Computed values

At the r2SCAN level, PdAuZnIn [F-43m] shows an energy above hull of 85 meV/atom, a cohesive energy of 3.20 eV/atom, a states at Fermi level of 0.27 per eV per atom, an unenhanced Sommerfeld coefficient of 2.56 mJ/(mol K²), a density of 12.05 g/cm³ and a formation energy with spin-orbit coupling of -0.357 eV/atom. At the r2SCAN level, Hf₂ZrIrAu₂Ga₃ [Amm2] shows an energy above hull of 17 meV/atom, a cohesive energy of 5.26 eV/atom, a states at Fermi level of 0.35 per eV per atom, an unenhanced Sommerfeld coefficient of 7.47 mJ/(mol K²), a density of 12.86 g/cm³ and a formation energy with spin-orbit coupling of -0.748 eV/atom. According to r2SCAN, α-quartz-type gallium(III) arsenate (GaAsO4) has a vibrational entropy (100 K) of 35.4 J/(mol K), a vibrational entropy (200 K) of 81.0 J/(mol K), a vibrational entropy (298 K) of 118.8 J/(mol K), a vibrational entropy (600 K) of 203.4 J/(mol K) and a vibrational entropy (1000 K) of 274.2 J/(mol K). According to first-order quasi-harmonic phonons in HSE06 (with r2SCAN's k-mesh correction), CaAs₂O₆ [P-31m] has a mean linear thermal expansion at 300 K by HSE06 of 6.3 10⁻⁶/K, a mean linear thermal expansion from 300 to 1000 K by HSE06 of 7.8 10⁻⁶/K, a mean Grüneisen parameter at 300 K by HSE06 of 0.91, a thermal pressure coefficient at 300 K by HSE06 of 2.22 MPa/K, a Reuss bulk modulus at 300 K by HSE06 of 115.8 GPa and a heat capacity at constant pressure at 300 K by HSE06 of 153.9 J/(mol K). According to r2SCAN, Cu₂HfGa [Fm-3m] has an energy above hull of 72 meV/atom, a cohesive energy of 4.53 eV/atom, a states at Fermi level of 0.27 per eV per atom, an unenhanced Sommerfeld coefficient of 2.52 mJ/(mol K²), a density of 10.77 g/cm³ and a formation energy with spin-orbit coupling of -0.276 eV/atom. According to r2SCAN, ScIr₆Si₄ [P-6m2] has an energy above hull of 8 meV/atom, a cohesive energy of 6.81 eV/atom, a states at Fermi level of 0.27 per eV per atom, an unenhanced Sommerfeld coefficient of 7.0 mJ/(mol K²), a density of 13.75 g/cm³ and a formation energy with spin-orbit coupling of -0.833 eV/atom. At the r2SCAN level, La₃Mg₇Ga₄ [C2/m] shows an energy above hull of 19 meV/atom, a cohesive energy of 2.92 eV/atom, a states at Fermi level of 0.41 per eV per atom, an unenhanced Sommerfeld coefficient of 13.7 mJ/(mol K²) and a density of 4.30 g/cm³. According to r2SCAN+rVV10, amorphous hafnium titanium oxide (Hf₀.₆₅Ti₀.₃₅O₂) (remark: a learned potential made the glass) has a vibrational entropy at 300 K of 2.29 k_B per atom and a zero-point energy of 70.5 meV/atom. According to r2SCAN, YIr₂Ga₂ [P4/nmm] has an energy above hull of 5 meV/atom, a cohesive energy of 5.62 eV/atom, a states at Fermi level of 0.40 per eV per atom, an unenhanced Sommerfeld coefficient of 4.75 mJ/(mol K²), a density of 11.34 g/cm³ and a formation energy with spin-orbit coupling of -0.790 eV/atom. At the PBEsol+DMFT level, Fe2CoNiGe8 [Immm] (+1.6% biaxial strain in the (010) plane) shows an electronic heat capacity coefficient γ of 32.18 mJ/(mol K²). According to r2SCAN, ScPd₅Cu₂ [Pbam] has an energy above hull of 60 meV/atom, a cohesive energy of 4.47 eV/atom, a states at Fermi level of 0.25 per eV per atom, an unenhanced Sommerfeld coefficient of 4.80 mJ/(mol K²) and a density of 10.03 g/cm³. According to PBEsol+DMFT, Ru₂Ir₃Co₂ [C2/m] has an electronic heat capacity coefficient γ of 32.039 mJ/(mol K²). At the PBEsol+DMFT level, YCo₂B₂ [I4/mmm] shows an electronic heat capacity coefficient γ of 3.940 mJ/(mol K²). According to PBEsol+DMFT, Hf4TiMo [Amm2] (at 4 GPa) has an electronic heat capacity coefficient γ of 17.826 mJ/(mol K²). According to PET-MAD, harmonic, on a structure that the potential relaxed and DFT didn't, Ba3WInP4 [C2/c] has a ratio of the lowest phonon gap's upper edge to its lower (1 if there is no gap) by a learned potential of 1.03, a zero-point energy by a learned potential of 29.6 meV per atom and a vibrational entropy at 298 K by a learned potential of 349.2 J/(mol K). According to r2SCAN+U, Y₂MnCrO₆ [P2₁/c] has a vibrational entropy (50 K) of 7 J/(mol K), a vibrational entropy (100 K) of 35 J/(mol K), a vibrational entropy (200 K) of 110 J/(mol K), a vibrational entropy (298 K) of 179 J/(mol K), a vibrational entropy (600 K) of 330 J/(mol K) and a vibrational entropy (1000 K) of 452 J/(mol K).